Within MACE-MPA-0+D3(BJ) (machine-learned potential), Na2YSbSe4 [P2/m] is found to have a cell volume of 198.8 Å³, a number of atoms in the cell of 8 and a volume per atom of 24.85 Å³.

NbW7 [C2/m] was studied in GFN1-xTB (tight binding), where its cell volume (Z = 2) equals 267.2 Å³.

TaHf2LaO8 [I-4] was studied in MACE-MPA-0 (machine-learned potential), where its cell volume equals 301.6 Å³ and its number of atoms in the cell equals 24.

Sc2GeSe [P4/mmm] was studied in DFT (PBEsol), where its cell volume equals 79.56 Å³ and its number of atoms in the cell equals 4.

Zr3VMoC5 [Cm] was studied in PET-OMat-S (machine-learned potential), where its cell volume (20 atoms) equals 232.8 Å³.

Within DFT (LDA), CdSnAg2Cl6 [R3] is found to have a cell volume (hexagonal axes) of 694.6 Å³, a number of atoms in the cell of 30 and a volume per atom of 23.15 Å³.

Within DFT (r2SCAN), MgNi2Sn [Fm-3m] is found to have a cell volume (16 atoms) of 228.0 Å³.

Within DFT (LDA), Sr2TiSnO6 [Fm-3m] is found to have a cell volume of 491.2 Å³ and a number of atoms in the cell of 40.